Computed values

* RbIn2TlSe4 (space group P-6m2): SCAN+rVV10 conventional cell volume (8 atoms) 220.0 Å³